YNi5Ge2 (Immm); DFT (r2SCAN); DOS at EF: 0.59 per eV per atom